Crystal, Space group, Case, Theory, Result
Na3NiO3, Cmc21, "double counting: following, kelvin: 600", PBEsol+DMFT at 600 K with no U on the anions, "magnetic ions' share of the states at the poorer edge of the gap by DMFT, taken as 0 if there is no gap or a wide band sets it 44 %"
Sr₃CoO₄, "C2/c, #15", "double counting: following, kelvin: 600", PBEsol+DMFT at 600 K, "magnetic ions' share of the states at the poorer edge of the gap by DMFT, taken as 0 if there is no gap or a wide band sets it 58 %"
Cs₃NiO₄, "P2₁/m, #11", "double counting: following, kelvin: 600", PBEsol+DMFT at 600 K, "magnetic ions' share of the states at the poorer edge of the gap by DMFT, taken as 0 if there is no gap or a wide band sets it 0.0 %"
VMn2H2, P-3m1, "double counting: fixed, kelvin: 600", PBEsol+DMFT at 600 K with a fixed double counting, "magnetic ions' share of the states at the poorer edge of the gap by DMFT, taken as 0 if there is no gap or a wide band sets it 0.0 %"
YMgCo₂Ni₂, "Imm2, #44", "double counting: fixed, kelvin: 600", PBEsol+DMFT at 600 K with a fixed double counting, "magnetic ions' share of the states at the poorer edge of the gap by DMFT, taken as 0 if there is no gap or a wide band sets it 0.0 %"
Ti₃PO₂, "P-3m1, #164", -, PBEsol+DMFT at 600 K, "magnetic ions' share of the states at the poorer edge of the gap by DMFT, taken as 0 if there is no gap or a wide band sets it 0.0 %"
LuMn₅Bi₆, "C2/m, #12", "double counting: fixed, kelvin: 600", PBEsol+DMFT at 600 K with a fixed double counting, "magnetic ions' share of the states at the poorer edge of the gap by DMFT, taken as 0 if there is no gap or a wide band sets it 0.0 %"
ZnCo₃S₄, "I-42m, #121", "double counting: fixed, kelvin: 600", PBEsol+DMFT at 600 K with a fixed double counting, "magnetic ions' share of the states at the poorer edge of the gap by DMFT, taken as 0 if there is no gap or a wide band sets it 0.0 %; mean lasting moment of the Co atoms by DMFT 1.9 μB"
Fe(OH)₂F, "C2, #5", "double counting: following, kelvin: 600", PBEsol+DMFT at 600 K, "magnetic ions' share of the states at the poorer edge of the gap by DMFT, taken as 0 if there is no gap or a wide band sets it 42 %"
Y₅Zr₃Ni₁₆As₁₂, "P-62m, #189", -, PBEsol+DMFT at 600 K with a fixed double counting, "magnetic ions' share of the states at the poorer edge of the gap by DMFT, taken as 0 if there is no gap or a wide band sets it 0.0 %"
MnGa₄, "Im-3m, #229", "double counting: fixed, kelvin: 600", PBEsol+DMFT at 600 K with a fixed double counting, "magnetic ions' share of the states at the poorer edge of the gap by DMFT, taken as 0 if there is no gap or a wide band sets it 0.0 %"
Ti₂SBr₂, "C2/m, #12", "double counting: following, kelvin: 600", PBEsol+DMFT at 600 K, "magnetic ions' share of the states at the poorer edge of the gap by DMFT, taken as 0 if there is no gap or a wide band sets it 0.0 %"
TaNi₂Te₃, "P2₁/m, #11", -, PBEsol+DMFT at 600 K with a fixed double counting, "magnetic ions' share of the states at the poorer edge of the gap by DMFT, taken as 0 if there is no gap or a wide band sets it 0.0 %"
CrSb₃O₆, "R3m, #160", "double counting: following, kelvin: 600", PBEsol+DMFT at 600 K, "magnetic ions' share of the states at the poorer edge of the gap by DMFT, taken as 0 if there is no gap or a wide band sets it 30 %; mean lasting moment of the Cr atoms by DMFT 2.9 μB"
NbCo₇, "Fm-3m, #225", "double counting: fixed, kelvin: 600", PBEsol+DMFT at 600 K with a fixed double counting, "magnetic ions' share of the states at the poorer edge of the gap by DMFT, taken as 0 if there is no gap or a wide band sets it 0.0 %; mean lasting moment of the Co atoms by DMFT 0.5 μB"
hausmannite (Mn₃O₄), -, "double counting: following, kelvin: 600", PBEsol+DMFT at 600 K, "magnetic ions' share of the states at the poorer edge of the gap by DMFT, taken as 0 if there is no gap or a wide band sets it 65 %; mean lasting moment of the Mn atoms by DMFT 4.2 μB"